DFT results

* SbSe₂ [#12]: r2SCAN+rVV10 unit cell volume (12 atoms) 352.3 Å³, volume per atom 29.36 Å³
* CGe [Pmm2]: r2SCAN meta-GGA conventional cell volume 98.08 Å³, number of formula units Z 4
* YGa2 [P6/mmm]: r2SCAN meta-GGA cell volume (Z = 1) 62.49 Å³
* CaBeSn2P4 [I-4]: B3LYP unit cell volume 399.7 Å³, number of formula units Z 2, volume per atom 24.98 Å³
* Co4P3S [Pm]: r2SCAN+rVV10 unit-cell volume (8 atoms) 92.48 Å³
* HfSn3O8 [Pmmm]: PET-OMat-S (machine-learned potential) unit-cell volume 151.9 Å³, number of formula units Z 1
* Sc₈AlInN₁₀ [#10]: PET-OMAD-S (machine-learned potential) unit cell volume 220.3 Å³, number of atoms in the cell 20
* MgCdSc₃Ag [#139]: r2SCAN meta-GGA unit cell volume (24 atoms) 515.9 Å³
* Nb₈Au [#139]: PET-MAD-S 1.6 (machine-learned potential) unit cell volume (Z = 2) 325.8 Å³
* NpCl₄ [#141]: r2SCAN meta-GGA cell volume V 526.8 Å³, number of atoms in the cell 20, volume per atom 26.34 Å³
* ThRu₂As₂ [#139]: r2SCAN meta-GGA conventional cell volume (10 atoms) 181.3 Å³
* Ta₃Re₂C [#213]: r2SCAN meta-GGA conventional cell volume 355.2 Å³, number of formula units Z 4, volume per atom 14.80 Å³
* Ag₉Cu [#123]: CHGNet 0.3.0 (machine-learned potential) unit cell volume (Z = 1) 173.7 Å³
* CsCl-type RhAl: DFT (PBEsol) unit cell volume (2 atoms) 26.26 Å³, volume per atom 13.13 Å³
* ordered AlSb₀.₅As₀.₅ [#123]: r2SCAN+SOC unit-cell volume 84.06 Å³, number of atoms in the cell 4, volume per atom 21.02 Å³
* V4MnAl [C2/m]: r2SCAN meta-GGA cell volume V 161.6 Å³, number of atoms in the cell 12